{"formula": "Zn10GeSi8As16Te4", "sg": "I-4, tetragonal", "xc": "r2SCANh", "volume [Å³ per atom]": 23}
{"formula": "Sn2Zr6C", "sg": "Fm-3m, cubic", "xc": "DFT (r2SCAN)", "bulk modulus B [GPa]": 123}